r2SCAN predicts that Pd<sub>7</sub>CuP<sub>2</sub> (I4/mmm) has an electron occupation of the 4d subshell per palladium atom of 9.2, a centre of gravity of the occupied Pd 4d states with respect to the Fermi energy of -3.34 eV, an electron occupation of the 3d subshell per copper atom of 9.8, a centre of gravity of the occupied Cu 3d states with respect to the Fermi energy of -1.92 eV, an electron occupation of the 3p subshell per phosphorus atom of 3.4 and a centre of gravity of the occupied P 3p states with respect to the Fermi energy of -5.62 eV. r2SCAN gives CuZn<sub>2</sub> (Cmcm) an electron occupation of the 3d subshell per copper atom of 9.8, a centre of gravity of the occupied Cu 3d states with respect to the Fermi energy of -3.35 eV, an electron occupation of the 3d subshell per zinc atom of 10 and a centre of gravity of the occupied Zn 3d states with respect to the Fermi energy of -7.85 eV. r2SCAN predicts that Ba<sub>3</sub>SrRhO<sub>6</sub> (R-3c) has an electron occupation of the 5p subshell per barium atom of 5.9, a VBM-referenced center of mass of the occupied Ba 5p partial DOS of -11.71 eV, an electron occupation of the 4d subshell per rhodium atom of 7.0, a VBM-referenced center of mass of the occupied Rh 4d partial DOS of -3.24 eV, an electron occupation of the 2p subshell per oxygen atom of 5.2 and a VBM-referenced center of mass of the occupied O 2p partial DOS of -2.51 eV. r2SCAN gives Ba<sub>3</sub>CdNb<sub>2</sub>O<sub>9</sub> (P-3m1) an electron occupation of the 5p subshell per barium atom of 5.9, a VBM-referenced center of mass of the occupied Ba 5p partial DOS of -10.63 eV, an electron occupation of the 4d subshell per cadmium atom of 9.9, a VBM-referenced center of mass of the occupied Cd 4d partial DOS of -6.09 eV, an electron occupation of the 4d subshell per niobium atom of 2.6 and a VBM-referenced center of mass of the occupied Nb 4d partial DOS of -3.23 eV. r²SCAN+rVV10 predicts that Zn4MnSe5 (I-4) has an electron occupation of the 3d subshell per zinc atom of 10, a VBM-referenced center of mass of the occupied Zn 3d partial DOS of -6.49 eV, an electron occupation of the 3d subshell per manganese atom of 5.3, a VBM-referenced center of mass of the occupied Mn 3d partial DOS of -2.56 eV, an electron occupation of the 4p subshell per selenium atom of 5.2 and a VBM-referenced center of mass of the occupied Se 4p partial DOS of -2.60 eV. r2SCAN gives Ag5S (Cmmm) an electron occupation of the 4d subshell per silver atom of 9.9, a centre of gravity of the occupied Ag 4d states with respect to the Fermi energy of -4.62 eV, an electron occupation of the 3p subshell per sulfur atom of 4.9 and a centre of gravity of the occupied S 3p states with respect to the Fermi energy of -3.63 eV. r2SCAN predicts that TaFe4Ga (F-43m) has an electron occupation of the 4p subshell per gallium atom of 2.7 and a centre of gravity of the occupied Ga 4p states with respect to the Fermi energy of -3.93 eV. r2SCAN predicts that LaRhBi (P-62m) has an electron occupation of the 6s subshell per bismuth atom of 1.6, a centre of gravity of the occupied Bi 6s states with respect to the Fermi energy of -11.46 eV, an electron occupation of the 6p subshell per bismuth atom of 3.3 and a centre of gravity of the occupied Bi 6p states with respect to the Fermi energy of -3.30 eV. r2SCAN gives Ca<sub>3</sub>PdZn<sub>2</sub> (Pnma) an electron occupation of the 4d subshell per palladium atom of 9.7, a centre of gravity of the occupied Pd 4d states with respect to the Fermi energy of -3.22 eV, an electron occupation of the 3d subshell per zinc atom of 10 and a centre of gravity of the occupied Zn 3d states with respect to the Fermi energy of -7.38 eV. r²SCAN+rVV10 gives ErPSe4 (P-1) an electron occupation of the 5d subshell per erbium atom of 1.8, an electron occupation of the 3p subshell per phosphorus atom of 2.9, an electron occupation of the 4p subshell per selenium atom of 4.4 and a VBM-referenced center of mass of the occupied Se 4p partial DOS of -2.28 eV. r²SCAN+U gives SnVO2 (C2/m) an electron occupation of the 2p subshell per oxygen atom of 5.0 and a centre of gravity of the occupied O 2p states with respect to the Fermi energy of -4.95 eV. r²SCAN+rVV10 predicts that BiGaTe (Pm) has an electron occupation of the 6s subshell per bismuth atom of 1.8, a VBM-referenced center of mass of the occupied Bi 6s partial DOS of -10.38 eV, an electron occupation of the 6p subshell per bismuth atom of 3.1, a VBM-referenced center of mass of the occupied Bi 6p partial DOS of -2.02 eV, an electron occupation of the 4s subshell per gallium atom of 1.2 and a VBM-referenced center of mass of the occupied Ga 4s partial DOS of -6.48 eV. r2SCAN predicts that K3CeF8 (potassium cerium fluoride) (Pm-3m, no. 221) has an electron occupation of the 2p subshell per fluorine atom of 5.5 and a centre of gravity of the occupied F 2p states with respect to the Fermi energy of -1.11 eV. r2SCAN gives LaYRu2Si4 (Pm) an electron occupation of the 4d subshell per ruthenium atom of 7.5, a centre of gravity of the occupied Ru 4d states with respect to the Fermi energy of -2.79 eV, an electron occupation of the 3p subshell per silicon atom of 2.7 and a centre of gravity of the occupied Si 3p states with respect to the Fermi energy of -3.60 eV. r2SCAN predicts that Co<sub>2</sub>Rh<sub>2</sub>Pt (C2/m) has an electron occupation of the 3d subshell per cobalt atom of 7.6, a centre of gravity of the occupied Co 3d states with respect to the Fermi energy of -2.85 eV, an electron occupation of the 4d subshell per rhodium atom of 8.3, a centre of gravity of the occupied Rh 4d states with respect to the Fermi energy of -2.90 eV, an electron occupation of the 5d subshell per platinum atom of 8.9 and a centre of gravity of the occupied Pt 5d states with respect to the Fermi energy of -3.83 eV. r²SCAN+rVV10 predicts that Ba2Y3Se6 (C2/m) has an electron occupation of the 5p subshell per barium atom of 6.0, a centre of gravity of the occupied Ba 5p states with respect to the Fermi energy of -14.62 eV, an electron occupation of the 4d subshell per yttrium atom of 1.9, an electron occupation of the 4p subshell per selenium atom of 4.9 and a centre of gravity of the occupied Se 4p states with respect to the Fermi energy of -4.07 eV. r2SCAN gives Cs<sub>2</sub>MoAs<sub>2</sub>O<sub>9</sub> (P-1) an electron occupation of the 5p subshell per cesium atom of 6.0, a VBM-referenced center of mass of the occupied Cs 5p partial DOS of -5.54 eV, an electron occupation of the 4d subshell per molybdenum atom of 3.4, a VBM-referenced center of mass of the occupied Mo 4d partial DOS of -3.87 eV, an electron occupation of the 4s subshell per arsenic atom of 0.5 and a VBM-referenced center of mass of the occupied As 4s partial DOS of -8.23 eV. r2SCAN predicts that Sr2Ni2AsP (P-6m2) has an electron occupation of the 3d subshell per nickel atom of 9.0, a centre of gravity of the occupied Ni 3d states with respect to the Fermi energy of -1.47 eV, an electron occupation of the 4s subshell per arsenic atom of 1.7, a centre of gravity of the occupied As 4s states with respect to the Fermi energy of -11.01 eV, an electron occupation of the 4p subshell per arsenic atom of 4.4 and a centre of gravity of the occupied As 4p states with respect to the Fermi energy of -3.03 eV. r2SCAN predicts that Ag<sub>3</sub>AuF<sub>6</sub> (P2<sub>1</sub>/c) has an electron occupation of the 4d subshell per silver atom of 9.9, a VBM-referenced center of mass of the occupied Ag 4d partial DOS of -1.37 eV, an electron occupation of the 5d subshell per gold atom of 8.7, a VBM-referenced center of mass of the occupied Au 5d partial DOS of -4.14 eV, an electron occupation of the 2p subshell per fluorine atom of 5.6 and a VBM-referenced center of mass of the occupied F 2p partial DOS of -4.27 eV. r2SCAN gives CoNiGa2 (P4/mmm) an electron occupation of the 3d subshell per cobalt atom of 8.0, a centre of gravity of the occupied Co 3d states with respect to the Fermi energy of -1.88 eV, an electron occupation of the 3d subshell per nickel atom of 8.9, a centre of gravity of the occupied Ni 3d states with respect to the Fermi energy of -2.24 eV, an electron occupation of the 4s subshell per gallium atom of 1.0 and a centre of gravity of the occupied Ga 4s states with respect to the Fermi energy of -7.85 eV. r2SCAN predicts that CoPt5 (P4/mmm) has an electron occupation of the 3d subshell per cobalt atom of 7.6, an electron occupation of the 5d subshell per platinum atom of 9.0 and a centre of gravity of the occupied Pt 5d states with respect to the Fermi energy of -3.44 eV. r²SCAN+rVV10 gives ZnAu<sub>2</sub>(CN)<sub>8</sub>·8H<sub>2</sub>O (P-1) an electron occupation of the 3d subshell per zinc atom of 10, a VBM-referenced center of mass of the occupied Zn 3d partial DOS of -3.17 eV, an electron occupation of the 5d subshell per gold atom of 9.0, a VBM-referenced center of mass of the occupied Au 5d partial DOS of -4.77 eV, an electron occupation of the 2p subshell per carbon atom of 2.6 and a VBM-referenced center of mass of the occupied C 2p partial DOS of -3.14 eV. r2SCAN predicts that MnGe (P6<sub>3</sub>/mmc) has an electron occupation of the 3d subshell per manganese atom of 5.7, a centre of gravity of the occupied Mn 3d states with respect to the Fermi energy of -2.76 eV, an electron occupation of the 4s subshell per germanium atom of 1.6, a centre of gravity of the occupied Ge 4s states with respect to the Fermi energy of -8.69 eV, an electron occupation of the 4p subshell per germanium atom of 3.1 and a centre of gravity of the occupied Ge 4p states with respect to the Fermi energy of -2.88 eV. r2SCAN gives Na<sub>2</sub>(H<sub>6</sub>TeO<sub>6</sub>)(SO<sub>4</sub>) (Cc) an electron occupation of the 1s subshell per hydrogen atom of 0.3, a VBM-referenced center of mass of the occupied H 1s partial DOS of -6.65 eV, an electron occupation of the 5s subshell per tellurium atom of 0.8, a VBM-referenced center of mass of the occupied Te 5s partial DOS of -10.87 eV, an electron occupation of the 5p subshell per tellurium atom of 1.4 and a VBM-referenced center of mass of the occupied Te 5p partial DOS of -6.44 eV.